First-principles data

Within r²SCAN, an orthorhombic Ba1 Ca1 Pb1(001) slab (space group Pnma) is found to have a specific surface energy of 0.57 J m-2. CaNb3O6 (space group Immm) was studied in HSE06, where its calculated bandgap energy equals 0.47 eV. Within r2SCAN+rVV10 with HSE06 band edges, F on Te's site in ZnInAsTe (space group R3m) (in the growth that favours it most) (remark: further charges may be stable) is found to have a defect formation energy with E$_{F}$ halfway between the VBM and CBM of 1.34 eV. monoclinic Cu3 Ga2 Ni1 (space group C2/m) was studied in r²SCAN, where its Bader volume averaged over Ni sites equals 12.5 Å3, its Bader volume averaged over Cu sites equals 11.9 Å3 and its Bader volume averaged over Ga sites equals 12.8 Å3. Within r2SCAN+rVV10, monoclinic C$_{15}$H$_{15}$BF$_{4}$N$_{2}$ (space group P2$_{1}$) is found to have a VB1–VB2 splitting of 0.00 eV. Within r²SCAN, triclinic Co2 Y13 (space group P$\bar{1}$) is found to have a Bader volume averaged over Y sites of 28.9 Å3 and a Bader volume averaged over Co sites of 37.6 Å3. PbTiO3/K0.5Na0.5SbO3 on LSAT(001) was studied in a dielectric-dependent hybrid + spin-orbit coupling, where its valence band offset E$_{v}$(first layer) − E$_{v}$(second layer) equals 1.98 eV, its calculated bandgap of the first layer equals 2.30 eV and its calculated bandgap of the second layer equals 2.82 eV. Within linear response in r2SCAN, rhombohedral ordered ScSe$_{0.75}$S$_{0.25}$ (space group R$\bar{3}$m) (spin-orbit: if heavy) is found to have an electron-phonon coupling parameter λ$_{el}$-ph of 0.63. cubic Ba2 La1 O6 V1 (space group Fm$\bar{3}$m) was studied in r2SCAN shifted to the HSE06 gap, where its threshold energy for direct absorption of 10 per micrometer equals 3.64 eV, its optical absorption coefficient for vertical transitions at a wavelength of 589 nm equals 0.00 per μm and its ideal solar cell efficiency for a 0.5 μm thick absorber with direct absorption only equals 3.1 %. tetragonal Au7 Ge2 In1 (space group I4/mmm) was studied in r²SCAN, where its ε″ (interband, 3 eV) equals 9.1 and its ε″ (interband, 5 eV) equals 5.1. Within r²SCAN, hexagonal Co3 Ga1 Mg2 (space group P6$_{3}$/mmc) is found to have a Mg atomic magnetic moment μ(Mg) of -0.07 Bohr magnetons, a Co atomic magnetic moment μ(Co) of 1.61 Bohr magnetons and a Ga atomic magnetic moment μ(Ga) of -0.03 Bohr magnetons. Within LDA, hexagonal Mo1 S2 Se2 Sn1 (space group P$\bar{6}$m2) (remark: doubtful: it relaxed to a cell whose proportions differ from the given one's by over 8%) is found to have an enthalpy of formation of -0.47 eV per atom. cubic Al2 Ni6 Y3 (space group Im$\bar{3}$m) was studied in r²SCAN, where its reflectance at 450 nm equals 51 %, its reflectance at 550 nm equals 64 %, its reflectance at 633 nm equals 69 % and its reflectance at 650 nm equals 69 %. Within r²SCAN, rhombohedral Al5 Ga2 (space group R$\bar{3}$m) is found to have a V/N of 16.7 Å^3/atom. Within MS-B86bl, Mn3Pt (space group P-4m2) (+4.5% biaxial strain in the (100) plane, other dimensions held) is found to have an average DOS within approximately ±0.4 eV of the Fermi level of 0.624 states/eV per atom and a largest local magnetic moment (spin contribution) of 3.606 Bohr magnetons. When unstrained Mn3Pt (phase not stated) is measured, the ordered moment is 3 μB (for Mn, triangular structure, neutron diffraction). Within r²SCAN, hexagonal Ag2 Rb2 Se1 Te1 (space group P$\bar{6}$m2) (-2% biaxial strain in the (10-10) plane) is found to have a minimum optical phonon frequency ω$_{min}$ at the Γ point (imaginary modes negative) of 41.23 cm⁻¹. Within r²SCAN, Ag2PdF5 (space group Immm) is found to have an enthalpy of formation of -1.36 eV per atom. trigonal Cu2 Mg3 Pd1 (space group P$\bar{3}$m1) was studied in r²SCAN, where its elastic stiffness C11 equals 156 GPa, its elastic stiffness C12 equals 58.2 GPa, its elastic stiffness C13 equals 40.9 GPa, its elastic stiffness C33 equals 175 GPa, its elastic stiffness C44 equals 31.5 GPa and its elastic stiffness C14 equals -23.6 GPa. Within PBE0, the fluorine-nitrogen pair (FO–NO) in monoclinic ZrO$_{2}$ (space group P2$_{1}$/c) (remark: F_O–N_O(+5) may not be converged) is found to have a transition level (+5/+3) above E$_{v}$ of 1.70 eV. Within r²SCAN, monoclinic C2 Nb1 Ta2 (space group C2/c) is found to have a L* (CIELAB colour) of 77, a redness (a*) of 0.00, a CIELAB yellow-blue coordinate b* of 2 and a C*$_{ab}$ of 2. orthorhombic Al1 As1 In2 Sb2 (space group F222) (on the lattice of In2AlPSb2) was studied in r²SCAN, where its average DOS within approximately ±0.2 eV of the Fermi level equals 0.369 states/eV per atom. rhombohedral Cu1 Ga1 Te2 (space group R3m) was studied in r2SCAN+rVV10, where its free-carrier plasma frequency equals 1.36 eV, its root-mean-square Fermi velocity equals 3.72 ×10⁵ m/s, its product of electrical resistivity ρ and carrier mean free path λ equals 105 ×10⁻¹⁶ Ω m², its minimum plasma energy ħω_p equals 1.24 eV, its maximum plasma frequency equals 1.42 eV and its ρλ product along the best axis equals 96.9 ×10⁻¹⁶ Ω m². Within r²SCAN, monoclinic Cu1 Pt2 Rh2 (space group C2/m) is found to have a mean atoms-in-molecules (AIM) charge on Rh of 0.10 e, a mean atoms-in-molecules (AIM) charge on Pt of -0.28 e and a mean atoms-in-molecules (AIM) charge on Cu of 0.36 e. orthorhombic Cd6 Se1 Te5 (space group Pmm2) was studied in Stillinger-Weber (force field), where its V/N equals 32.9 Å^3/atom.